Simulation summary

Calculations on Mn2 Ni1 O6 (No. 12) with r2SCAN+U+rVV10 yield a hole effective mass along b of 3.1 m₀, a hole effective mass along [100] of 3.1 m₀ and an out-of-plane hole effective mass (⊥ ab) of 12 m₀.
Calculations on Cu3 Ga3 Se8 Si1 (No. 81) with r2SCAN yield an effective hole mass parallel to the ab plane of 1.0 m₀ and a hole mass parallel to the c-axis of 1.1 m₀.
With r2SCAN+rVV10, we obtain for As2 Ge1 S6 Tl2 (No. 147) an effective hole mass parallel to the ab plane of 0.91 m₀ and a hole mass parallel to the c-axis of 2.1 m₀.
Calculations on C2H6N8O5 (No. 2) with r2SCAN+rVV10 yield an effective mass of holes at 24° to the ac-plane normal of 18 m₀, an effective mass of holes in a direction inclined at 8° to [111] of 32 m₀ and an effective mass of holes in a direction inclined at 21° to [10−1] of 46 m₀.
With r2SCAN, we obtain for CmClF2 (No. 63) a hole mass parallel to the c-axis of 1.7 m₀, a hole effective mass along [100] of 9.5 m₀ and a hole effective mass along b of 20 m₀.
Calculations on CuInHfTe2S (Cmcm) with r2SCAN yield a hole effective mass along [100] of 0.10 m₀, a hole effective mass along b of 1.5 m₀ and a hole mass parallel to the c-axis of 1.8 m₀.
Calculations on Co1 F6 K2 Mg1 (No. 123) with r2SCAN+U yield an effective hole mass parallel to the ab plane of 13 m₀.
Calculations on Cs1 O2 Pt1 (No. 63) with r2SCAN+rVV10 yield a hole mass parallel to the c-axis of 0.56 m₀.
With r2SCAN, we obtain for O3 Tl1 V1 (No. 57) a hole effective mass along b of 1.3 m₀, a hole effective mass along [100] of 2.8 m₀ and a hole mass parallel to the c-axis of 18 m₀.
With r2SCAN+rVV10, we obtain for Ag1 La1 P2 Se6 (No. 163) an effective hole mass parallel to the ab plane of 2.6 m₀ and a hole mass parallel to the c-axis of 2.4 m₀.